Calculated properties

Task: estimate the r2SCAN+rVV10 result for a-Ge$_{31}$Sb$_{29}$S$_{40}$ (at.%) (remark: a learned potential made the glass).
Answer: mass density 4.376 g/cc, modulus of elasticity 31.590 GPa, CN_avg 2.927, average bond distance 2.499 Å and formation energy -0.099 eV per atom

Task: estimate the r2SCAN+U result for Fe$_{3}$Ta$_{2}$Mo$_{2}$O$_{12}$ (P1).
Answer: ρ 6.80 g/cc and signed distance to the hull of all other phases (positive above) 91 meV per atom

Q: What does DFT-r2SCAN give for MgAg$_{2}$TiS$_{4}$ (I$\bar{4}$2m)?
A: The ρ is 3.805 g/cc, the average nearest-neighbor distance is 2.369 Å, the cell parameter a is 5.622 Å, the unit-cell parameter c is 11.49 Å and the average Ti-site bond length (4 nearest neighbors) is 2.281 Å.

Q: What does r2SCAN+rVV10 give for a-(SiO$_{2}$)$_{0.55}$(GeO$_{2}$)$_{0.45}$ (remark: a learned potential made the glass)?
A: The mass density is 2.826 g/cc, the modulus of elasticity is 54.773 GPa, the mean number of nearest neighbours around a cation is 4.000, the average bond distance is 1.677 Å and the formation energy is -2.408 eV per atom.

Task: estimate the DFT-r2SCAN result for Ag$_{3}$HF$_{2}$ (P$\bar{3}$m1).
Answer: ρ 7.755 g/cc, average nearest-neighbor distance 2.302 Å, cell parameter a 3.186 Å, unit-cell parameter c 8.833 Å and average Ag-site bond length (6 nearest neighbors) 2.367 Å

Task: estimate the DFT-r2SCAN result for YCoZn4 (P-6m2).
Answer: ρ 7.11 g/cc, signed distance to the hull of all other phases (positive above) 49 meV per atom, cohesive energy of the solid 2.71 eV per atom and D(E$_{F}$) 0.38 per eV per atom

Task: estimate the r2SCAN+rVV10 result for a-Ga$_{9}$Se$_{91}$ (at.%) (remark: a learned potential made the glass).
Answer: mass density 4.30 g/cc

Q: What does r2SCAN+rVV10 give for ZrMoSe$_{2}$Te$_{2}$ (P$\bar{3}$m1)?
A: The ρ is 6.522 g/cc, the average nearest-neighbor distance is 2.684 Å, the cell parameter a is 3.671 Å, the unit-cell parameter c is 26.19 Å and the average Mo-site bond length (6 nearest neighbors) is 2.676 Å.

Task: estimate the DFT-PBEsol result for Zr$_{6}$Cr$_{7}$ (R$\bar{3}$m).
Answer: ρ 7.34 g/cc, signed distance to the hull of all other phases (positive above) 91 meV per atom and D(E$_{F}$) 1.07 per eV per atom

Q: What does DFT-r2SCAN give for Sr$_{2}$Ga$_{3}$Si$_{4}$ (C2/m)?
A: The ρ is 4.01 g/cc, the signed distance to the hull of all other phases (positive above) is 79 meV per atom, the cohesive energy of the solid is 3.75 eV per atom and the D(E$_{F}$) is 0.18 per eV per atom.

Q: What does r2SCAN+rVV10 give for amorphous In41Sn40Ga19 oxide (remark: a learned potential made the glass)?
A: The mass density is 6.49 g/cc.

Q: What does DFT-r2SCAN give for PbSnSe$_{3}$ (Amm2)?
A: The ρ is 5.637 g/cc, the average nearest-neighbor distance is 2.727 Å, the cell parameter a is 5.396 Å, the unit-cell edge length b is 5.801 Å, the unit-cell parameter c is 10.59 Å and the average Sn-site bond length (6 nearest neighbors) is 2.934 Å.

Q: What does r2SCAN+rVV10 give for SrAu3 (Pnma)?
A: The ρ is 12.52 g/cc, the signed distance to the hull of all other phases (positive above) is 31 meV per atom, the cohesive energy of the solid is 3.92 eV per atom and the D(E$_{F}$) is 0.26 per eV per atom.

Task: estimate the DFT-r2SCAN result for hcp V (P63/mmc).
Answer: ρ 6.184 g/cc, average nearest-neighbor distance 2.602 Å, cell parameter a 2.602 Å, unit-cell parameter c 4.666 Å and minimum pair distance r$_{min}$ around V sites 2.602 Å
When V (cubic, Im-3m) is measured, the density is 6 g/cm³.

Q: What does DFT-PBEsol give for Ti$_{4}$CoNi$_{3}$ (Cm)?
A: The ρ is 6.751 g/cc, the average nearest-neighbor distance is 2.483 Å and the average Ti-site bond length (12 nearest neighbors) is 2.719 Å.

Task: estimate the DFT-r2SCAN result for Nb$_{2}$Re (I4/mmm).
Answer: ρ 12.25 g/cc, signed distance to the hull of all other phases (positive above) -7 meV per atom, cohesive energy of the solid 7.09 eV per atom and D(E$_{F}$) 0.39 per eV per atom

Task: estimate the r2SCAN+rVV10 result for a-Si$_{0.8}$Mg$_{0.15}$B$_{0.05}$O$_{1.373}$N$_{0.301}$ (remark: a learned potential made the glass).
Answer: mass density 2.571 g/cc, modulus of elasticity 104.381 GPa, mean number of nearest neighbours around a cation 4.070, average bond distance 1.711 Å and formation energy -2.545 eV per atom

Task: estimate the DFT-r2SCAN result for Sr5Ga6O14 (P21/c).
Answer: ρ 4.93 g/cc, signed distance to the hull of all other phases (positive above) 4 meV per atom and cohesive energy of the solid 5.19 eV per atom

Q: What does DFT-r2SCAN give for ScPS (Pnma)?
A: The ρ is 3.55 g/cc, the cohesive energy of the solid is 5.03 eV per atom and the D(E$_{F}$) is 0.01 per eV per atom.

Task: estimate the DFT-r2SCAN result for Ta$_{3}$Ir$_{2}$In$_{3}$ (P$\bar{6}$2m).
Answer: ρ 14.47 g/cc, average nearest-neighbor distance 2.813 Å, cell parameter a 7.606 Å, unit-cell parameter c 2.914 Å and average Ta-site bond length (12 nearest neighbors) 2.925 Å

Q: What does DFT-r2SCAN give for Co$_{66}$Ti$_{12}$B$_{22}$ metallic glass (at.%) (remark: a learned potential made the glass)?
A: The mass density is 7.67 g/cc.

Q: What does DFT-r2SCAN give for Ca$_{7}$Pb$_{2}$Ge$_{7}$F$_{48}$ (P1)?
A: The ρ is 3.76 g/cc, the signed distance to the hull of all other phases (positive above) is 8 meV per atom and the cohesive energy of the solid is 4.57 eV per atom.

Task: estimate the DFT-r2SCAN result for Bi$_{4}$Ru$_{6}$O$_{19}$ (R3) (no spin).
Answer: ρ 8.01 g/cc, cohesive energy of the solid 4.61 eV per atom and D(E$_{F}$) 0.387 per eV per atom

Q: What does r2SCAN+D4 give for ScAl$_{2}$C$_{2}$ (P$\bar{3}$m1)?
A: The ρ is 3.54 g/cc, the signed distance to the hull of all other phases (positive above) is 88 meV per atom and the D(E$_{F}$) is 0.21 per eV per atom.

Task: estimate the DFT-r2SCAN result for Sc$_{5}$PS$_{4}$ (Immm).
Answer: ρ 3.56 g/cc, signed distance to the hull of all other phases (positive above) 9 meV per atom, cohesive energy of the solid 5.59 eV per atom and D(E$_{F}$) 0.47 per eV per atom

Q: What does DFT-r2SCAN give for Er$_{2}$Fe$_{3}$Ga (R$\bar{3}$m)?
A: The ρ is 9.52 g/cc, the signed distance to the hull of all other phases (positive above) is 74 meV per atom and the D(E$_{F}$) is 0.64 per eV per atom.

Task: estimate the DFT-r2SCAN result for Hf$_{9}$W$_{4}$Fe (P6$_{3}$/mmc).
Answer: ρ 14.46 g/cc, signed distance to the hull of all other phases (positive above) 45 meV per atom, cohesive energy of the solid 6.75 eV per atom and D(E$_{F}$) 0.93 per eV per atom

Q: What does DFT-r2SCAN give for BaMoS3 (P21/c)?
A: The ρ is 4.74 g/cc.

Q: What does DFT-r2SCAN give for LiCuP2N4 (I-4)?
A: The ρ is 4.16 g/cc, the signed distance to the hull of all other phases (positive above) is 11 meV per atom and the cohesive energy of the solid is 4.54 eV per atom.

Q: What does LAK give for Ca2Si (Fm-3m)?
A: The ρ is 1.97 g/cc and the signed distance to the hull of all other phases (positive above) is -59 meV per atom.
As measured, Ca2Si (PbCl2 type, Pnma) has a density of 2.17 g/cm³.

Q: What does r2SCAN+U give for MgMnTe$_{2}$ (P$\bar{4}$m2)?
A: The ρ is 4.17 g/cc and the signed distance to the hull of all other phases (positive above) is 0 meV per atom.

Task: estimate the r2SCAN+rVV10 result for a-(B$_{2}$O$_{3}$)$_{0.446}$(SiO$_{2}$)$_{0.462}$(Y$_{2}$O$_{3}$)$_{0.092}$ (remark: a learned potential made the glass).
Answer: mass density 2.527 g/cc, modulus of elasticity 49.033 GPa, mean number of nearest neighbours around a cation 3.767, average bond distance 1.649 Å and formation energy -2.819 eV per atom